{"compound": "TiTa₅Nb₄", "space_group": "P4/mmm", "method": "r2SCAN meta-GGA", "shortest Ta–Nb bond length [Å]": 2.84, "shortest Ti–Ta bond length [Å]": 2.87}
{"compound": "La₂Pd₄InSn", "space_group": "P3̄m1", "method": "r2SCAN meta-GGA", "shortest Pd–In bond length [Å]": 2.78, "shortest Pd–Sn bond length [Å]": 2.79, "shortest La–Pd bond length [Å]": 3.05}
{"compound": "C₅H₆OS", "space_group": "P2₁2₁2₁", "method": "r2SCAN+rVV10", "shortest C–H bond length [Å]": 1.08, "shortest C–O bond length [Å]": 1.36, "shortest C–S bond length [Å]": 1.71}
{"compound": "6H-cesium cadmium chloride", "method": "r2SCAN+rVV10", "shortest Cd–Cl bond length [Å]": 2.59, "shortest Cs–Cl bond length [Å]": 3.69}
{"compound": "Al₂Te₂BrCl", "space_group": "Cm", "method": "r2SCAN+rVV10", "shortest Al–Cl bond length [Å]": 2.11, "shortest Al–Br bond length [Å]": 2.27, "shortest Al–Te bond length [Å]": 2.65}
{"compound": "Ca6AsN2I3", "space_group": "C2/m", "method": "r2SCAN+rVV10", "shortest Ca–N bond length [Å]": 2.51, "shortest Ca–As bond length [Å]": 2.84, "shortest Ca–I bond length [Å]": 3.15}
{"compound": "GeSiS3", "space_group": "P21/c", "method": "r2SCAN+rVV10", "shortest Si–S bond length [Å]": 2.10, "shortest Ge–S bond length [Å]": 2.41}
{"compound": "Zr5Ga2Al", "space_group": "I4/mcm", "method": "r2SCAN meta-GGA", "shortest Ga–Ga distance [Å]": 2.62, "shortest Zr–Ga bond length [Å]": 2.82, "shortest Zr–Al bond length [Å]": 2.98}
{"compound": "MnCoB", "space_group": "Pmma", "method": "r2SCAN meta-GGA", "shortest B–B distance [Å]": 1.84, "shortest Co–B bond length [Å]": 2.06, "shortest Mn–B bond length [Å]": 2.21}
{"compound": "C₁₀H₁₀Br₄MnN₂", "space_group": "C2/c", "method": "r2SCAN+rVV10", "shortest N–H bond length [Å]": 1.03, "shortest H–C bond length [Å]": 1.08, "shortest C–C distance [Å]": 1.38, "shortest H–Br bond length [Å]": 2.56, "shortest Mn–Br bond length [Å]": 2.64}
{"compound": "(NH₄)₂TiF₆ (ammonium hexafluorotitanate)", "space_group": "P3̄m1", "method": "r2SCAN+rVV10", "shortest N–H bond length [Å]": 1.02, "shortest Ti–F bond length [Å]": 1.87}
{"compound": "Ca₃Pd₈Ga", "space_group": "R3m", "method": "r2SCAN meta-GGA", "shortest Pd–Pd distance [Å]": 2.66, "shortest Pd–Ga bond length [Å]": 2.68, "shortest Ca–Pd bond length [Å]": 2.99}